Crystal & Symmetry & System & Method & Remark & Result \\
\hline
Ge2Bi2S5 & P-3m1 & - & rVV10 & without LO-TO splitting & highest Γ-point phonon frequency 261 cm^-1 \\
NaTlLaCl5 & C2/c & - & r2SCAN+rVV10 & - & mean Bader charge on sodium atoms 0.88 e; mean Bader charge on thallium atoms 0.78 e; mean Bader charge on lanthanum atoms 2.13 e; mean Bader charge on chlorine atoms -0.76 e \\
monoclinic FO$_3$TiY & C2/m & - & DFT-r2SCAN & - & formation energy per atom -3.75 eV/atom \\
tetragonal P$_4$SY$_5$ & I4/m & (100) slab, 8.8 Å film & DFT (LDA) & doubtful: it includes the strain energy of another functional's geometry & surface energy γ 1.25 J/m² \\
Au12In5Ga2 & C2/m & - & DFT-r2SCAN & - & Au 5d electron count per atom (filled states) 9.7; centre of gravity of the occupied Au 5d states with respect to the Fermi energy -4.77 eV; In 5s electron count per atom (filled states) 1.4; centre of gravity of the occupied In 5s states with respect to the Fermi energy -5.55 eV; In 5p electron count per atom (filled states) 2.1; centre of gravity of the occupied In 5p states with respect to the Fermi energy -3.91 eV \\
monoclinic Ag$_3$F$_7$Pd & Cm & - & DFT-HSE06 & - & calculated direct gap E$_g$^dir 1.80 eV; calculated fundamental gap including spin–orbit effects 1.74 eV \\
Ba5SrBi4 & C2/m & - & r2SCAN+rVV10 & - & bulk modulus K 25 GPa \\
orthorhombic AlFe$_6$Zn & Amm2 & - & DFT-r2SCAN & - & μ$_{0M}$ 1.84 T; P(E$_F$) -39 % \\
Ruddlesden–Popper Ba$_3$O$_7$Sn$_2$ & - & tin-on-barium antisite defect, site 4e at 0 0 0.19 & DD-RSH-CAM & further charges may be stable & ε(+2/0) − E$_v$ 2.87 eV; E$_c$ − ε(+2/0) 1.97 eV \\
trigonal CaNbO$_6$V & P$\bar{3}$1c & - & DFT-r2SCAN & - & convex hull distance ΔE$_{hull}$ 85 meV per atom; E$_{coh}$ 6.25 eV/atom; ρ 4.14 g/cm3 \\
monoclinic F$_5$Fe$_6$O$_7$ & C2 & - & r2SCAN+U shifted to the HSE06 gap & - & refractive index n (λ → ∞) 2.24; optical dielectric constant 5.02; real part of the complex refractive index at 589 nm 2.82; Δn (long-wavelength limit) 0.467; Δn at 589 nm 1.170; energy at which direct absorption first reaches 1 per micrometre 2.04 eV \\
orthorhombic ordered Mg$_{0.75}$Hg$_{0.25}$Se & Pmn2$_1$ & - & r2SCAN+rVV10 & - & bulk-to-shear modulus ratio 3.30; v$_l$ 3.95 km s⁻¹; shear-wave speed c$_s$ 1.84 km s⁻¹; Debye velocity 2.07 km s⁻¹; Debye temp. 206 K; κ$_L$,min 0.47 W m⁻¹ K⁻¹ \\